Simulation summary

TiNbPt₂ in No. 123 | r2SCAN meta-GGA | volume magnetization μ_0M: 0.13 T | spin polarization ratio at the Fermi level: 11 %
Ag5V12O32 in Cm | r2SCAN+U | volume magnetization μ_0M: 0.019 T | spin polarization ratio at the Fermi level: 100 %
La₃CoGe₂ in No. 62 | r2SCAN meta-GGA | volume magnetization μ_0M: 0.006 T | spin polarization ratio at the Fermi level: -68 %
LiCu₂MnCl₆ in No. 15 | r2SCAN+U | volume magnetization μ_0M: 0.22 T | spin polarization ratio at the Fermi level: 100 %